First-principles data

At the r2SCAN+U+rVV10 level, trigonal NaTlMnBr6 (#149) shows a ΔHf of -1.01 eV/atom.
According to r²SCAN, orthorhombic uranium borocarbide (#63) has a ΔHf of -0.52 eV/atom.
At the HSE06 level, orthorhombic Ca2IrCuN2 (#47) (remark: doubtful: it includes the strain energy of another functional's geometry) shows a ΔHf of -0.56 eV/atom.
According to r²SCAN, monoclinic LaThNi2 (#11) has a ΔHf of -0.35 eV/atom.